1. Zn4SnGeSi2As8 (P1): r2SCAN mean distance from Sn to its 4 nearest neighbours 2.594 Å